At the PBEsol level, PbFCl-type PbFBr (at the lattice parameters of PbFCl) shows a calculated VBM–CBM gap of 2.5 eV.
According to r2SCAN, ZnAl2Se3S in P1 has an n-type DOS effective mass of 0.26 m_e, an effective conduction band density of states (300 K) of 3.3e+18 per cm³, a gap to the next-higher conduction band of 0.27 eV, a hole effective mass of 1.2 m_e, a valence-band density-of-states effective mass of 2.8 m_e and a valence band effective density of states N_v at 300 K of 1.2e+20 per cm³.
At the r²SCAN+rVV10 level, monoclinic Y6GeTe3S2 in C2/m, #12 shows a bulk modulus B of 76 GPa.
According to r2SCAN, interstitial S (S(i)) diffusion in corundum Al2O3 (-2 charge state) (remark: this method missed its lab check) has a migration energy for three-dimensional diffusion of 2.41 eV.
According to r2SCAN, a (110)-oriented orthorhombic MgNb2O6 surface in Pbcn, #60 (top layer O, then O and MgNb) has a perpendicular relaxation of the outermost oxygen atoms away from the slab's central plane of 0.05 angstrom.
According to r2SCAN, trigonal La6Ag2Au in P-3m1, #164 has an imaginary part of the dielectric constant due to interband transitions at 3 eV of 7.9 and an imaginary part of the dielectric constant due to interband transitions at 5 eV of 5.4.
At the r²SCAN+rVV10 level, tetragonal Li2CdGeTe4 in I-42m, #121 shows a bulk modulus B of 31 GPa.
According to r²SCAN+U with the gap of HSE06, with independent particles, HfVBr6 in P-31m has an imaginary refractive index k of the film at 248 nm of 0.63 and a film n at 248 nm of 2.45.